r²SCAN+D3(BJ) predicts that Pt5Pd in Cmmm has a cell volume V of 179.9 Å³, a number of atoms in the cell of 12 and a volume per atom of 14.99 Å³. HISS predicts that Ca2Sb in P4/nmm, No. 129 has a cell volume V of 190.7 Å³ and a number of formula units Z of 2. DFT-PBEsol predicts that Ti2NbAl5 in I4/mmm, No. 139 has a cell volume V (16 atoms) of 250.7 Å³. vdW-DF3-opt1 gives TiOsTe in F-43m, No. 216 a cell volume V (12 atoms) of 231.6 Å³. DFT-r2SCAN gives CaZrAs in Cmme, No. 67 a cell volume V (12 atoms) of 301.2 Å³ and a volume per atom of 25.10 Å³. r²SCAN+SOC gives W3Si4 in I4/mmm, No. 139 a cell volume V of 192.3 Å³ and a number of atoms in the cell of 14. rVV10 predicts that Mo2NbVSe8 in Pmm2 has a cell volume V (Z = 1) of 258.6 Å³. DFT-PBEsol predicts that MgPdPtPb in Cmcm, No. 63 has a cell volume V of 289.9 Å³ and a number of atoms in the cell of 16. r²SCAN+U gives Sr2CrVO6 in Fm-3m, No. 225 a cell volume V (Z = 4) of 452.8 Å³ and a volume per atom of 11.32 Å³. DFT-PBEsol predicts that SrMgO2 in P4/mmm, No. 123 has a cell volume V (4 atoms) of 55.46 Å³ and a volume per atom of 13.87 Å³. r²SCAN+rVV10 predicts that C16H17NO4 in P21, No. 4 has a cell volume V (Z = 2) of 670.3 Å³. DFT (LDA) predicts that InGa2BSb4 in R3m, No. 160 has a cell volume V (hexagonal axes) of 647.0 Å³, a number of formula units Z of 3 and a volume per atom of 26.96 Å³. r²SCAN+rVV10 predicts that CdZn in Fd-3m, No. 227 has a cell volume V of 291.1 Å³ and a number of atoms in the cell of 16. DFT-r2SCAN predicts that Ag2Sc2TiS6 in P-31m, No. 162 has a cell volume V (11 atoms) of 215.9 Å³. DFT-r2SCAN gives Hf2NbSi in P4/mmm, No. 123 a cell volume V of 73.83 Å³ and a number of atoms in the cell of 4. r²SCAN+rVV10 predicts that C8H7Br2NO in P21/c has a cell volume V of 853.5 Å³, a number of formula units Z of 4 and a volume per atom of 11.23 Å³.